Computed values

| crystal | symmetry | system | method | result |
|---|---|---|---|---|
| HfTaC2 | P4/mmm | (110) face | r²SCAN | workfunction 3.42 eV |
| Cs2RbBr3 | Immm | - | r2SCAN+rVV10 | shortest Rb–Br distance 3.44 angstrom; shortest Cs–Br distance 3.56 angstrom |
| PbB2SiO6 | R-3 | - | GGA-PBEsol | bulk modulus K 142 GPa |
| GdTaO4(11-1) [P2/c]/SiC2N4(100) [Pn-3m] | - | - | r2SCAN+rVV10 | minimum interfacial distance 1.67 angstrom |
| Cs2LiVS4 | Fddd | - | r2SCAN+rVV10 | elastic stiffness C44 5.1 GPa; elastic stiffness C55 4.3 GPa; elastic stiffness C66 12.3 GPa |
| Mg5InGa | P4/mmm | - | r²SCAN | computed bandgap energy 0.00 eV |
| R-3 ZnSnF6(01-12) on R-3c InF3(01-12) | - | - | r2SCAN+rVV10 | minimum interfacial distance 1.94 angstrom; potential step due to the interface dipole -0.0583 eV |
| AgPbOBr | P4/nmm | at 2 GPa | DD-RSH-CAM | computed bandgap energy 2.07 eV |